Calculated properties

compound & symmetry & functional & result \\
\hline
Zn(NH₂)₂ & No. 122 & HSE06 & conventional cell volume (Z = 4) 287.8 Å³; volume per atom 10.28 Å³ \\
Mg2ScNbO6 & Fm-3m & r2SCAN & volume of the unit cell (40 atoms) 500.2 Å³ \\
MoWO5 & Amm2 & SevenNet-0 (machine-learned potential) & unit cell volume (Z = 2) 198.9 Å³; volume per atom 14.21 Å³ \\
Ru₇Ga₃ intermetallic & No. 12 & r2SCAN & cell volume 274.6 Å³; number of atoms in the cell 20 \\
SrMgSCl₂ & No. 10 & r2SCAN+rVV10 & unit-cell volume 244.6 Å³; number of atoms in the cell 10 \\
rutile ruthenium oxide & - & GFN1-xTB (tight binding) & unit cell volume (Z = 2) 63.32 Å³ \\
Mn2Fe4Al5Sn & Imm2 & PBEsol & volume of the unit cell 360.7 Å³; number of formula units Z 2; volume per atom 15.03 Å³ \\
ordered Sn₀.₂Ge₀.₈ & No. 160 & GFN1-xTB (tight binding) & volume of the conventional unit cell (hexagonal axes) 775.9 Å³; number of atoms in the cell 30 \\
Cu₂HgGeTe₄ & No. 40 & PET-MAD-S 1.6 (machine-learned potential) & volume of the unit cell 929.3 Å³; number of formula units Z 4 \\
barium calcium iodide Ba₂CaI₆ & No. 14 & r2SCAN & unit cell volume 786.6 Å³; number of formula units Z 2; volume per atom 43.70 Å³ \\
cadmium zinc selenide Cd₃ZnSe₄ & No. 160 & optB88-vdW & volume of the conventional unit cell (hexagonal axes) 670.8 Å³; number of formula units Z 3; volume per atom 27.95 Å³ \\
TaCu & C2/m & MACE-MPA-0 (machine-learned potential) & unit cell volume (20 atoms) 306.6 Å³ \\
magnesium cadmium zinc selenide MgCdZnSe₃ & No. 1 & MACE-MPA-0+D3(BJ) (machine-learned potential) & volume of the unit cell 309.2 Å³; number of formula units Z 2 \\
CoRh₂Al₂ intermetallic & No. 139 & PBEsol & unit-cell volume (Z = 2) 132.4 Å³ \\
beryllium cadmium oxide BeCd₅O₆ & No. 156 & r2SCAN & volume of the conventional unit cell (Z = 1) 179.0 Å³ \\
hafnium zirconium niobium nitride Hf₂ZrNbN₄ & No. 156 & MACE-MPA-0 (machine-learned potential) & volume of the conventional unit cell 92.14 Å³; number of atoms in the cell 8 \\
nickel zinc antimonide NiZnSb & No. 216 & PBEsol & unit cell volume 199.9 Å³; number of formula units Z 4 \\
gold antimonide AuSb₄ & No. 68 & PBE & unit cell volume 551.7 Å³; number of atoms in the cell 20; volume per atom 27.58 Å³ \\
ordered Al₀.₇₅In₀.₂₅Se & No. 221 & r2SCAN+SOC & unit cell volume 173.0 Å³; number of atoms in the cell 8 \\
lithium silver thorium selenide LiAgThSe₃ & No. 63 & r2SCAN+rVV10 & unit cell volume (Z = 4) 602.2 Å³ \\
Nb₇Ru intermetallic & No. 139 & r2SCAN & unit cell volume 277.1 Å³; number of formula units Z 2; volume per atom 17.32 Å³ \\
B3 aluminium phosphide & - & optB86b-vdW & unit cell volume (Z = 4) 165.4 Å³; volume per atom 20.67 Å³ \\
lanthanum palladium gallium silicide LaPdGa₂Si & No. 107 & rev-vdW-DF2 & volume of the unit cell (Z = 2) 197.6 Å³ \\
Ca2ZrN2 & P-3m1 & r2SCAN & unit cell volume 86.75 Å³; number of formula units Z 1 \\